Calculated properties

| Crystal | Symmetry | Functional | Remark | Result |
|---|---|---|---|---|
| Hg3Te2I2 | I213 | r2SCAN+rVV10 | - | net moment 0.00 μB/formula unit |
| orthorhombic perovskite YGaO3 | - | r²SCAN | - | total spin moment per formula unit 0.00 μB |
| cubic vanadium monoxide | - | optB88-vdW | in its own antiferromagnetic order | net magnetic moment 0.00 μB/formula unit |
| intermetallic Zr5Mn4In | P4/mmm | r²SCAN | - | total magnetic moment 0.00 μB per formula unit |
| intermetallic Y2Zn7Al | P-4m2 | r²SCAN | - | magnetic moment 0.00 μB/formula unit |
| gallium aluminum antimonide GaAlSb2 | P-4m2 | LDA | - | net moment per formula unit 0.00 μB |
| sodium titanium sulfide NaTi2S4 | R3m | vdW-DF-cx | - | M_tot per f.u. 0.00 Bohr magnetons |
| RhSbSe | P213 | r²SCAN | - | total spin moment 0.00 μB/formula unit |
| Li13W15N28 | C2/m | r²SCAN | - | net magnetic moment 0.00 μB per formula unit |
| potassium silver oxide K3AgO2 | P42/mcm | r²SCAN | - | total magnetic moment 0.00 μB per formula unit |
| intermetallic MoRhCo2 | P3m1 | PBEsol | another spin order may be lower | net moment per formula unit 2.59 μB |
| PbSnO3 (lead metastannate) | R3m | r2SCANh | - | total spin moment 0.00 μB/formula unit |
| intermetallic TiAu2 | I4/mmm | HSE06+D3 | in its own antiferromagnetic order | magnetic moment 0.00 μB per formula unit |
| calcium cadmium oxide Ca3CdO4 | Cmmm | r²SCAN | - | magnetic moment 0.00 μB per formula unit |
| sodium uranium selenide Na2U3Se8 | C2/m | r2SCAN+rVV10 | - | magnetic moment per formula unit 2.00 μB |
| intermetallic MnAu | Pm-3m | LDA | - | magnetic moment 0.00 μB per formula unit |
| Heusler Co2FeIn | - | r²SCAN | - | magnetic moment 5.51 μB per formula unit |
| manganese indium tin carbide Mn6InSnC2 | P4/mmm | rSCAN | another spin order may be lower | net moment 16.72 μB/formula unit |
| copper zinc oxide CuZn7O8 | Amm2 | r²SCAN | another spin order may be lower | total magnetic moment 1.00 μB per formula unit |
| Ag16Mg8Ga7SbF56 | C2/m | r²SCAN | - | total magnetic moment 0.00 μB/formula unit |
| ScPtBi | F-43m | r²SCAN | - | total moment μ_tot 0.00 μB per formula unit |
| titanium molybdenum nitride Ti3MoN4 | I-43m | r²SCAN | - | total spin moment per formula unit 0.00 μB |
| MnAlO2(BO3) | Cmc21 | r2SCAN+U | the magnetic order is undecided | net moment per formula unit 3.00 μB |
| GaSe | R3m | HSE06 | - | magnetic moment per formula unit 0.00 μB |
| epsilon-silver vanadium oxide | C2/m | r2SCAN+rVV10 | - | total magnetic moment 0.00 μB per formula unit |
| intermetallic Fe3Co6InAl2 | Immm | RPBE | another spin order may be lower | total magnetic moment per formula unit 15.12 μB |
| intermetallic TmAuIn | P-62m | r²SCAN | 4f moments left out | total spin moment per formula unit 0.00 μB |
| K2CuBr2Cl2 | Fmmm | r2SCAN+U+rVV10 | - | M_tot per f.u. 0.00 Bohr magnetons |
| CaNi3ZnC | P6/mmm | r²SCAN | - | total magnetic moment 0.00 μB/formula unit |
| intermetallic Sr2NiPd6 | R-3m | r²SCAN | - | total magnetic moment 1.42 μB per formula unit |
| iron aluminum silicide FeAl2Si2 | C2/m | r²SCAN | - | total spin moment 0.00 μB/formula unit |
| Sb2TeSe2 | Pnma | r2SCAN+rVV10 | - | net moment 0.00 μB/formula unit |